DFT results

AmCa2Na3O6 in C2/m | DFT (r2SCAN) | electrons per atom (filled shells, Am 6d) 1.6 | band centre from the valence band top (filled shells, Am 6d) -3.08 eV | electrons per atom (filled shells, Am 5f) 5.8 | band centre from the valence band top (filled shells, Am 5f) -1.16 eV | electrons per atom (filled shells, O 2p) 5.0 | band centre from the valence band top (filled shells, O 2p) -2.13 eV
HMg2N in I4_1/amd | DFT (r2SCAN) | electrons per atom (filled shells, N 2p) 5.1 | band centre from the valence band top (filled shells, N 2p) -1.34 eV | electrons per atom (filled shells, H 1s) 1.7 | band centre from the valence band top (filled shells, H 1s) -3.34 eV
AlCo2La2Mg3 in Cm | DFT (r2SCAN) | electrons per atom (filled shells, La 5d) 2.8 | band centre from the Fermi level (filled shells, La 5d) -1.93 eV | electrons per atom (filled shells, La 4f) 0.3 | band centre from the Fermi level (filled shells, La 4f) -1.28 eV | electrons per atom (filled shells, Co 3d) 8.1 | band centre from the Fermi level (filled shells, Co 3d) -1.42 eV
Lu3O7Ru in Amm2 | DFT (r2SCAN) | electrons per atom (filled shells, Lu 5d) 1.2 | band centre from the valence band top (filled shells, Lu 5d) -3.03 eV | electrons per atom (filled shells, Lu 4f) 14 | band centre from the valence band top (filled shells, Lu 4f) -2.22 eV | electrons per atom (filled shells, Ru 4d) 5.5 | band centre from the valence band top (filled shells, Ru 4d) -4.25 eV
Pd15Sn4Ta in P4/mmm | DFT (r2SCAN) | electrons per atom (filled shells, Sn 5p) 2.4 | band centre from the Fermi level (filled shells, Sn 5p) -4.52 eV
AlCaMgY in P4mm | DFT (r2SCAN) | electrons per atom (filled shells, Y 4d) 2.4 | band centre from the Fermi level (filled shells, Y 4d) -1.45 eV | electrons per atom (filled shells, Al 3p) 2.7 | band centre from the Fermi level (filled shells, Al 3p) -1.63 eV
CuIn2Pd8 in C2/m | DFT (r2SCAN) | electrons per atom (filled shells, Pd 4d) 9.4 | band centre from the Fermi level (filled shells, Pd 4d) -2.56 eV | electrons per atom (filled shells, Cu 3d) 9.8 | band centre from the Fermi level (filled shells, Cu 3d) -1.98 eV | electrons per atom (filled shells, In 5s) 1.0 | band centre from the Fermi level (filled shells, In 5s) -6.42 eV
C16H10N4O4PbS2 in P2/c | r2SCAN+rVV10 | electrons per atom (filled shells, S 3p) 3.9 | band centre from the valence band top (filled shells, S 3p) -3.65 eV